DFT results

Tm2Au2Sn (P42/mnm, no. 136) by r2SCAN -> cell volume per atom 22.2 Å^3/atom
Ca4AsS2Cl (I4/mmm, no. 139) by OFR2 -> cell volume per atom 23.6 Å^3/atom
RuFe2AlC (P4/mmm, no. 123) by r2SCAN (remark: doubtful) -> cell volume per atom 11.6 Å^3/atom
Ba2TiSnO6 (Fm-3m, no. 225), under 3 GPa by r2SCAN -> cell volume per atom 13.2 Å^3/atom
MgGa2SnN4 (Pmm2, no. 25), -2.4% strain applied along the [010] axis by HSE06 -> cell volume per atom 12.5 Å^3/atom
Y2Fe2Pd (I4/mmm) by r2SCAN -> cell volume per atom 20.1 Å^3/atom
ordered In0.25Ga0.25Al0.5Sb (P-4m2, no. 115), under 2 GPa by PBEsol -> cell volume per atom 29.3 Å^3/atom
BaPt2In2 (I4/mmm, no. 139) by r2SCAN -> cell volume per atom 25.3 Å^3/atom